Computed values

- NaSbTe2 in Fdd2: r2SCAN volume of the unit cell (32 atoms) 1052 Å³
- K4PbI6 in Pbam: MACE-MPA-0 (machine-learned potential) volume of the conventional unit cell (Z = 2) 982.2 Å³
- Xe in Im-3m: r2SCAN+D3(BJ) unit cell volume 125.8 Å³, number of atoms in the cell 2, volume per atom 62.90 Å³
- hexagonal NiTe: LDA unit cell volume (4 atoms) 70.53 Å³
- CLaNi in P-1: r2SCAN unit-cell volume (6 atoms) 105.8 Å³
- Sb2SnTi6 in P-62m: r2SCAN unit cell volume (9 atoms) 171.0 Å³
- NiRuSi3V in Pmm2: r2SCAN+rVV10 unit cell volume 84.50 Å³, number of formula units Z 1
- ZnO2 in Pa-3: r2SCAN+U unit cell volume 115.7 Å³, number of atoms in the cell 12